DFT results

| Compound | Space group | Case | Theory | Remark | Result |
|---|---|---|---|---|---|
| CrSnO(BO3) | Pnma | - | r²SCAN+U | - | electron band mass 1.50 m_0 |
| monoclinic molybdenum dibromide dioxide | No. 9 | - | r²SCAN+rVV10 and r²SCAN | signs depend on the cell's orientation | piezo constant e31 -0.08 C/m²; piezo constant e32 0.29 C/m²; piezo constant e33 -1.83 C/m²; piezo constant e35 0.48 C/m² |
| rhombohedral Pt<sub>4</sub>Ge<sub>3</sub>SiTe<sub>4</sub> | No. 146 | (01-12) surface | r²SCAN+rVV10 | may be polar | surface energy per unit area 1.31 J m⁻² |
| orthorhombic Cd<sub>3</sub>Se<sub>4</sub> | No. 21 | - | r²SCAN+rVV10 | - | volume per atom 26.3 Å^3/atom |